Mg5Ta3N8 (R-3m), (01-12) surface, ending in Mg2Ta2N4 over Mg3TaN4 and, on the other side, ending in Mg3TaN4 over Mg2Ta2N4
functional: r2SCAN
mean E_surf: 1.28 J m-2
directionally averaged mean tensile surface stress f: 3.2 N/m

calcium indium bismuth nitride Ca2InBiN (No. 123), neutral Ca-on-In antisite (Ca_In), 30-atom supercell
functional: HSE06
D(E) averaged from about 0.4 eV below to about 0.4 eV above E_F: 0.137 states/eV per atom

Cs2TeO2F4 (C2/m)
functional: r2SCAN
NN Te–O separation: 1.80 Å
NN Te–F separation: 1.96 Å
NN Cs–O separation: 3.14 Å

Au3Al intermetallic (No. 12)
functional: r2SCAN
mean imaginary part of the interband dielectric function from 800 to 2500 nm: 33

Li4Be3(AsO4)3Cl (P-43n)
functional: r2SCAN
E_hull: 0.0 meV per atom
cohesive energy of the solid: 4.83 eV/atom
theoretical density: 3.03 g cm⁻³

LaCoTeO6 (No. 149), at a temperature of 600 K
functional: r2SCAN+U
a-axis lattice thermal conductivity of a single 100 nm grain: 4.0 W m-1 K-1
κ_L ∥ b (within one 100 nm grain): 4.0 W m-1 K-1
lattice thermal conductivity along the c axis within a single 100 nm grain: 3.2 W m-1 K-1

Ca6Ge2NS (No. 14)
functional: HSE06
calculated band gap: 0.00 eV

Fr2ZnTiS4 (Fddd)
functional: r2SCAN+rVV10
NN Ti–S separation: 2.26 Å
NN Zn–S separation: 2.34 Å
NN Fr–S separation: 3.63 Å